| formula | space group | system | functional | paramagnet's gap by DMFT [eV] | paramagnet's largest lasting local moment along one axis by DMFT [μB] | largest instantaneous local moment along one axis by DMFT [μB] |
|---|---|---|---|---|---|---|
| InRh2V | Fm-3m | double counting: fixed, bands: r2scan, kelvin: 600 | r2SCAN+DMFT at 600 K with a fixed double counting, paramagnetic | 0.0 | 1.01 | 1.97 |